Calculated properties

We ran r2SCAN with spin-orbit coupling on YAsTe (Pnma) and found that its E<sub>inv</sub> (r2SCAN, negative for inverted bands) is 0.35 eV.